Task: estimate the CHGNet 0.3.0+D3(BJ) (machine-learned potential) result for a freestanding sheet of monoclinic ordered W0.5Mo0.5Se2 (C2/m, no. 12) (1L).
Answer: cleavage energy 0.52 J/m²

Task: estimate the r2SCAN+rVV10 result for Na2Ti2TeO8 (C2/m).
Answer: shear modulus 30 GPa and Young's modulus 80 GPa